{"compound": "B4Cr2GaV", "space_group": "Pmmm", "method": "PBEsol+DMFT", "electronic specific heat coefficient Cel/T [mJ/(mol K²)]": 11.880}
{"compound": "IrMn2N", "space_group": "P-6m2", "method": "PBEsol+DMFT", "electronic specific heat coefficient Cel/T [mJ/(mol K²)]": 17.040}